Within DD-RSH-CAM, a nitrogen substitutional on oxygen (N_O) in rhombohedral Li2TaNbO6 (R3, #146) (crystallographic site 9b, atomic coordinates (0.05, 0.7, 0.28)) is found to have a (+3/+2) triple donor level above the valence band of 2.84 eV and a (+3/+2) triple donor level below the conduction band of 3.47 eV.